First-principles data

* monoclinic Bi24WSb7Te48 in Cm: r2SCAN+rVV10 (remark: the magnetic order is undecided) net magnetic moment 0.0 μB/atom
* Co3Ir in Pnma: DFT-r2SCAN net magnetic moment 1.5 μB/atom
* tetragonal La2Ni4IrGe3 in P-4m2: DFT-r2SCAN net magnetic moment 0.1 μB/atom
* orthorhombic Y7Co2S2 in Imm2: DFT-r2SCAN net magnetic moment 0.0 μB/atom